First-principles data

crystal; symmetry; method; result
TiTaNiAu; P4mm; r2SCAN; "unit-cell volume (4 atoms) 61.70 Å³; volume per atom 15.42 Å³"
tetragonal TaGeAs; I4mm, tetragonal; optB88-vdW; unit-cell volume (6 atoms) 102.9 Å³
antiperovskite Ca₃SnO; -; MACE-MPA-0 (machine-learned potential); unit-cell volume (Z = 1) 115.5 Å³
rhombohedral CuIrS₂; R3̄m, rhombohedral; optB88-vdW; unit-cell volume (hexagonal axes, Z = 3) 226.0 Å³
Ag7P; Fm-3m; r2SCAN; unit-cell volume (Z = 4) 548.2 Å³
monoclinic Sn₇ZnS₈; Cm, monoclinic; rev-vdW-DF2; "unit-cell volume 779.0 Å³; number of atoms in the cell 32"
tetragonal BaZnSe₂; P4₂/m, tetragonal; PBEsol; "unit-cell volume 272.7 Å³; number of formula units Z 2"
hexagonal Sc₆AgTe₂; P6̄2m, hexagonal; PET-OMat-S (machine-learned potential); "unit-cell volume (Z = 1) 205.8 Å³; volume per atom 22.87 Å³"
orthorhombic Y₅PAs₄; Immm, orthorhombic; PBEsol; "unit-cell volume 468.1 Å³; number of formula units Z 2; volume per atom 23.41 Å³"
hexagonal CdSe; P6₃/mmc, hexagonal; PBEsol; "unit-cell volume 90.85 Å³; number of atoms in the cell 4"
tetragonal Mg₂ZrCu; P4/mmm, tetragonal; LDA; "unit-cell volume (Z = 1) 70.15 Å³; volume per atom 17.54 Å³"
Mn2TiAl; P4/mmm; r2SCAN; "unit-cell volume 58.96 Å³; number of formula units Z 1"